DFT results

PBEsol+SOC run on Co4IrAl5 (No. 123) (remark: doubtful) finished: total spin moment per formula unit = 0.11 μB